BEEF-vdW gives a neutral native silicon interstitial (Si_i) in Ni2 Sc1 Si1 (P63/mmc) (vs. pure elements, 32 atoms/cell) (remark: doubtful: it includes the strain energy of another functional's geometry) a formation energy of -0.05 eV.
r2SCAN with HSE06 band edges predicts that substitutional fluorine on the oxygen site (F_O) in As2 Hf1 O7 (P21/c) (Wyckoff position 4e (0.46, 0.07, 0.36), at the chemical potential limit most favorable to the defect) has a formation energy (charge +1, Fermi level at VBM) of -1.97 eV, a formation energy (charge 0, Fermi level at VBM) of 1.82 eV and a formation energy (charge -1, Fermi level at VBM) of 4.47 eV.
r2SCAN+rVV10 shifted to the HSE06 gap predicts that Am1 Cl6 Rb2 (I4/m) has an ordinary refractive index at 589 nm of 1.85 and a refractive index for 589 nm light polarised parallel to the c-axis of 1.62.
HSE06 + spin-orbit coupling predicts that the Al0.0625Ga0.9375As0.1875Sb0.8125/InAs interface, (001) orientation, at the in-plane lattice constant of InAs has a conduction band offset of InAs with respect to Al0.0625Ga0.9375As0.1875Sb0.8125 of -0.708 eV, a valence band offset of Al0.0625Ga0.9375As0.1875Sb0.8125 with respect to InAs of 0.508 eV, a calculated band gap Eg of Al0.0625Ga0.9375As0.1875Sb0.8125 of 0.500 eV and a calculated band gap Eg of InAs of 0.300 eV.